Calculated properties

Compound & Space group & Case & Functional & Result \\
\hline
(001) RbBS$_{3}$ surface & P2$_{1}$/c & 11.2 Å film & r2SCAN+D3(BJ) & conduction band minimum below the vacuum level 2.62 eV \\
Au$_{2}$GeBi & R$\bar{3}$m & - & r²SCAN & spectral width of the indefinite-permittivity range 0.00 eV; interband ε$_{2}$ averaged over 800–2500 nm 58 \\